{"compound": "monoclinic YCuZn", "space_group": "No. 12", "method": "r²SCAN", "cell volume (12 atoms) [Å³]": 222.5}
{"compound": "BaScSb", "space_group": "I4/mmm", "method": "r2SCAN+rVV10", "cell volume (Z = 4) [Å³]": 391.6, "volume per atom [Å³]": 32.63}
{"compound": "trirutile zinc antimonate", "method": "HSE", "cell volume (Z = 2) [Å³]": 203.2}
{"compound": "monoclinic C4H10Cl4MoO2", "space_group": "No. 9", "method": "r2SCAN+rVV10", "cell volume [Å³]": 1037, "number of formula units Z": 4, "volume per atom [Å³]": 12.34}